DFT results

With r2SCAN with HSE06 band edges, we obtain for Ba replacing K in KNaNdTaO5 in P4/nmm, no. 129 (under the most favorable growth conditions for the defect) (remark: further charges may be stable) a formation energy with Fermi level at valence band top (charge +1) of -3.31 eV.

Calculations on Li3CrPu3S8 in R-3m, no. 166 with r²SCAN yield a magnetic moment of 0.00 μB/atom.